First-principles data

formula & symmetry & system & theory & remark & result & observed \\
\hline
sodium hydrogen selenide & R3̄m & - & GGA-PBEsol & - & volume 18.6 Å³ per atom & - \\
molybdenum trioxide & P6₃/m & - & r²SCAN & - & hole effective mass in the ab plane 7.4 m_e; hole effective mass along c 17 m_e & - \\
Pm-3m LiTl(110) on P-3m1 Hf2N2S(01-11) & - & - & r2SCAN+rVV10 with HSE06 band edges & this method failed a lab check: a barrier's change between two metals on one substrate & Ec − EF at the interface 0.37 eV; EF − Ev at the interface 1.38 eV & - \\
a-Ta₂O₅-Al₂O₃-TiO₂ (molar ratio 46.2:24.8:29.1) & - & - & r2SCAN+rVV10 & a learned potential made the glass & vibrational specific heat (harmonic, T = 100 K) 0.147 kJ/(kg K); vibrational specific heat (harmonic, T = 150 K) 0.225 kJ/(kg K); vibrational specific heat (harmonic, T = 200 K) 0.288 kJ/(kg K); vibrational specific heat (harmonic, T = 250 K) 0.337 kJ/(kg K); vibrational specific heat (harmonic, T = 300 K) 0.375 kJ/(kg K); vibrational specific heat (harmonic, T = 400 K) 0.425 kJ/(kg K) & - \\
MoTaTe₄ & Pmn2₁ & - & r2SCAN+rVV10 & - & interband contribution to ε2 at 0.5 eV 19; interband contribution to ε2 at 0.75 eV 19; interband contribution to ε2 at 1 eV 20; interband contribution to ε2 at 1.25 eV 14; interband contribution to ε2 at 1.5 eV 11; interband contribution to ε2 at 2 eV 11 & - \\
dizirconium silicide & Pnma & - & r²SCAN & - & mean Bader charge on zirconium atoms 1.02 e; mean Bader charge on silicon atoms -2.05 e & - \\
Mo₃VTi₂ & Cmmm & - & r²SCAN & - & average QTAIM atomic volume of Ti 10.3 Å3; average QTAIM atomic volume of V 11.1 Å3; average QTAIM atomic volume of Mo 19.8 Å3 & - \\
Fm3̄m Al(110) on P3̄m1 CaI₂(0001) & - & - & r2SCAN+rVV10 & this method failed a lab check: work of separation & work of interfacial separation 0.229 J/m2 & - \\
wurtzite aluminum nitride & P6₃mc & aluminum vacancy defect neighboring calcium at the aluminum position & HSE & Ca_Al–v_Al(+2) can rearrange into a lower defect; the host may rearrange around Ca_Al–v_Al(+2); Ca_Al–v_Al can rearrange into a lower defect & magnetic moment (q = +2) 2 μ_B & - \\
C₁₂H₁₄I₆N₂ & P1̄ & - & r2SCAN+rVV10 shifted to the HSE06 gap & - & calculated blueshift of the absorption onset from the bandgap 0.24 eV; E_onset (direct absorption, α = 10/μm) 2.71 eV; α_dir(589 nm) 0.24 per μm; limiting efficiency of a 0.5-micrometre-thick solar cell based on the direct absorption spectrum 16.2 % & - \\
Mg₅CaP₄ & P3̄m1 & - & r²SCAN & - & volume 20.4 Å³ per atom & - \\
Pb2GeO4 & P1 & - & rVV10 & - & bulk modulus B 33 GPa & - \\
In₈Ba₈O₁₉ & Cm & valence-band holes & r2SCAN + spin-orbit coupling & The holes are so heavy that they may hop rather than move in bands, which the calculation assumes & maximum S²σ/τ at room temperature 3.5 ×10¹⁰ W/(m K² s); maximum S²σ/τ at 600 K 5.5 ×10¹⁰ W/(m K² s); maximum S²σ/τ at 900 K 10 ×10¹⁰ W/(m K² s) & - \\
CuPt₄NiCo₄ & Cm & at 1.5 GPa & r²SCAN & - & volume 12.9 Å³ per atom & - \\
Pd₈FeMn₂ & C2/m & - & r²SCAN & - & plasma energy 2.84 eV; √⟨v_F²⟩ 3.35 ×10⁵ m/s; product of electrical resistivity ρ and carrier mean free path λ 22.7 ×10⁻¹⁶ Ω m²; lowest plasma frequency ωp 2.68 eV; plasma frequency along the direction where it is highest 3.05 eV; electrical resistivity times electron mean free path (ρ·λ) for transport along the best axis 20.1 ×10⁻¹⁶ Ω m² & - \\
Co₃YO₆ & C2/m & for T = 300 K & r2SCAN+U & - & lattice thermal conductivity (kL) 32 W/(m K); phonon thermal conductivity of the isotopically pure crystal 32 W/(m K); lattice thermal conductivity including grain-boundary scattering (100 nm grains) 20 W/(m K); phononic thermal diffusivity 12 mm²/s; CV/V 2.66 MJ/(m³ K); heat-capacity-weighted mean anharmonic linewidth relative to frequency (%) 0.50 & - \\
V2RhGa & P4/mmm & - & r2SCAN + spin-orbit coupling & - & orbital moment of V for c-axis magnetisation -0.017 μ_B; V orbital magnetic moment (spin quantization axis along a) -0.017 μ_B & - \\
Pd₅MnGe & P4/mmm & - & r²SCAN & - & average QTAIM atomic volume of Mn 11.2 Å3; average QTAIM atomic volume of Pd 17.0 Å3; average QTAIM atomic volume of Ge 12.4 Å3 & - \\
rutile zinc fluoride & P4₂/mnm & fluorine vacancy defect & DD-RSH-CAM & - & (1-/1+) thermodynamic transition level above the valence band edge 8.14 eV; (1-/1+) thermodynamic transition level below the conduction band edge 2.13 eV & - \\
cubic strontium fluoride & - & - & vdW-DF3-opt2 & - & bulk modulus B 73 GPa & bulk modulus 74 GPa \\
PuInSr₂O₆ & P2₁/c & - & r²SCAN & - & magnitude of ms(Pu) with SOC 2.56 μ_B; net spin moment with SOC 2.84 μB per formula unit & - \\
MoGa₂MnO₆ & C2/c & - & r2SCAN+U & - & constant-volume specific heat capacity at 298 K 0.490 kJ/(kg K) & - \\
Zn₂EuSb₂(0001) slab & P3̄m1 & - & r²SCAN & on (0001), N next to Sb and Zn, H to Zn & energy of dissociatively adsorbed NH₃ with adjacent fragments, using the r²SCAN functional 1.32 eV & - \\
tungsten sulfoselenide(0001) slab & P3̄m1 & top layer Se, then W, from the bulk band edges & r2SCAN+rVV10 & - & surface EA 3.71 eV & - \\
cordylite-(Ce) NaBaCe₂C₄O₁₂F & - & - & r2SCAN+U and HSE06 & - & ε(0) 15.8 & - \\
CdPdF4 & I4/mcm & - & HSE & - & calculated minimum direct band gap 3.37 eV; calculated band gap including spin-orbit coupling 3.32 eV & - \\
CaCd2 & P63/mmc & - & r²SCAN & - & resistivity × MFP, worst axis 19.3 ×10⁻¹⁶ Ω m² & - \\
V4SnGeC2 & P-6m2 & - & r²SCAN & - & 3d orbital population per V atom (occupied states) 3.9; band center ε_3d − EF of occupied V states -2.65 eV; 5s orbital population per Sn atom (occupied states) 1.4; band center ε_5s − EF of occupied Sn states -8.08 eV; 5p orbital population per Sn atom (occupied states) 2.8; 4s orbital population per Ge atom (occupied states) 1.5 & - \\
NiCuAuZn & F-43m & - & r²SCAN & - & interband contribution to ε2 at 3 eV 8.2; interband contribution to ε2 at 5 eV 5.5 & - \\
CuPtNi₃ & C2/m & - & r²SCAN & - & magnitude of ms(Ni) with SOC 0.71 μ_B; magnitude of ms(Pt) with SOC 0.25 μ_B; net spin moment with SOC 2.19 μB per formula unit & - \\
LiNb3O8 & Cm & at 300 K & r²SCAN & - & median speed of heat-carrying phonons along the lowest-κ direction 2.1 km s⁻¹; median relaxation time of heat-carrying phonons along the lowest-κ direction 6.7 ps & - \\
PbGeSi6 & R3m & - & GGA-PBEsol & - & ΔHf 0.17 eV per atom & - \\